Computed values

Formula & Symmetry & Theory & Polycrystalline transverse sound velocity [km/s] & Debye temperature derived from elastic moduli [K] \\
\hline
CrB-type AlZr & - & PBEsol & 3.708 & 457.1 \\
Co$_{20}$FeMnNi$_2$ & Amm2, #38 & PET-OMat-S (machine-learned potential) & 3.202 & 474.0 \\
CdHgMgS$_3$ & Imm2, #44 & PBEsol & 1.849 & 214.7 \\
Al$_6$GaP$_7$ & R3m, #160 & PBEsol & 4.231 & 513.0 \\
Ge$_2$LiP$_3$ & Cc, #9 & PET-OMat-S (machine-learned potential) & 3.044 & 366.3 \\
BeGe$_2$N$_4$Zn & Ama2, #40 & PET-OMAD-S (machine-learned potential) & 4.488 & 681.6 \\
Cd$_2$Hg$_4$SSe$_2$Te$_3$ & P1, #1 & PBEsol & 1.386 & 148.4 \\
Lu$_2$STe & P6$_3$/mmc, #194 & PBEsol & 2.286 & 270.0 \\
GeMo$_2$Si & P2/m, #10 & PBEsol & 2.699 & 369.3 \\